First-principles data

We ran r²SCAN shifted to the HSE06 gap on HfZnO3 (R-3c, rhombohedral) and found that its threshold energy for direct absorption of 1 per micrometer is 5.29 eV, its calculated blueshift of the absorption onset from the bandgap is 0.04 eV, its threshold energy for direct absorption of 10 per micrometer is 6.14 eV, its α_dir(589 nm) is 0.00 per μm and its theoretical maximum power conversion efficiency of a 0.5 μm thick solar cell from direct absorption is 0.0 %.
When 6H-perovskite Ru2FeBa3O9 is calculated with r²SCAN+U, the d ln M/d ln V is 0.32 and the bulk modulus (K) is 131 GPa.
We ran r²SCAN on Al2Co2Ge (P-3m1, trigonal) and found that its plasma frequency along the a axis is 5.3 eV and its Drude plasma energy ħω_p in the c direction is 3.8 eV.
When ordered Rb2S0.5Te0.5 (R-3m, rhombohedral) is calculated with PET-OMat-S (machine-learned potential), the incompressibility is 13 GPa.
When PdMnO4 (P2_1/c, monoclinic) is calculated with Boltzmann equation in r²SCAN (remark: without scattering by spins), the ratio of maximum to minimum directional lattice thermal conductivity at 300 K from the Boltzmann transport equation with the r2SCAN functional is 1.60, the smallest eigenvalue of the κL tensor at 300 K (r2SCAN-BTE) is 25.32 W/m-K and the Tr(κL)/3 (r2SCAN, T = 300 K) is 32.2 W/m-K.
When cubic PbSe(100)/tetragonal MgSiAs2(101) is calculated with r²SCAN+rVV10, the ideal work of separation (W_sep) is 0.682 J/m2, the shortest interfacial contact distance is 2.50 Å and the interface dipole Δ is -0.345 eV.
When an InAu2Sc(1 1 0) slab (Fm-3m, cubic) (outermost layer InAu2Sc, subsurface InAu2Sc) is calculated with r²SCAN, the mean tensile surface stress (τ11 + τ22)/2 is 2.2 N/m.
We ran r²SCAN on BaAg2Au4 (I4/mmm) and found that its mean Ba Bader volume is 22.9 Å³, its mean Ag Bader volume is 17.9 Å³ and its mean Au Bader volume is 22.5 Å³.
When Pd substituting for Pt (site 3 of 3) in Co3Pt5 (P4/mmm) (20% Pd) is calculated with r²SCAN, the D(E) averaged from about 0.4 eV below to about 0.4 eV above EF is 0.781 states/eV per atom, the spin polarisation in the vicinity of the Fermi level is -56.31 %, the total magnetization of the cell is 8.037 Bohr magnetons and the largest on-site spin moment is 2.245 Bohr magnetons.
When NaLi3NiTeO6 (C2) is calculated with r²SCAN+U shifted to the HSE06 gap, the threshold energy for direct absorption of 1 per micrometer is 5.15 eV, the calculated blueshift of the absorption onset from the bandgap is 0.82 eV, the threshold energy for direct absorption of 10 per micrometer is 5.54 eV, the α_dir(589 nm) is 0.00 per μm and the theoretical maximum power conversion efficiency of a 0.5 μm thick solar cell from direct absorption is 0.0 %.
We ran r²SCAN+rVV10 on Bi2BaO6 (P-31m, trigonal) and found that its density is 6.98 g/cm³, its energy relative to competing phases is 8 meV per atom and its E_coh is 4.26 eV atom⁻¹.
We ran r²SCAN on Sc5BiSe4 (Immm) (+0.5% biaxial strain in the (001) plane) and found that its mean atomic volume is 21.9 Å3/atom.
When WIr2Rh (Amm2) is calculated with PBEsol, the D(E) averaged from about 0.4 eV below to about 0.4 eV above EF is 0.608 states/eV per atom.
When Tl4N2Br5 (C2/m) is calculated with r²SCAN+rVV10, the absorption cross section per particle volume (C_abs/V) for a small sphere immersed in water, 400 to 700 nm is 4.9 μm²/μm³ and the absorption cross section per particle volume (C_abs/V) for a small sphere immersed in water, 700 to 1350 nm is 8.8 μm²/μm³.
When Ba2Ag4GeBi3 (P-4m2, tetragonal) is calculated with r²SCAN+rVV10, the calculated Eg (with SOC) is 0.00 eV.
When Ce3BiO4 (P4/mmm) is calculated with r²SCAN+U, the ΔEf is -3.30 eV atom⁻¹.